Simulation summary

Formula & Space group & Theory & Remark & Electron effective mass [m_e] \\
\hline
CaMgLa$_2$O$_5$ & Immm, no. 71 & DFT (PBEsol) & - & 1.13 \\
Ba$_2$ScAuO$_6$ & Fm$\bar{3}$m, no. 225 & HLE16 & doubtful & 0.42 \\
Rb(O$_2$)F$_2$ & P$\bar{1}$, no. 2 & r2SCAN+rVV10 & - & 41.00 \\
CuNiSbSe$_3$ & P2$_1$2$_1$2$_1$, no. 19 & DFT (r2SCAN) & - & 0.51 \\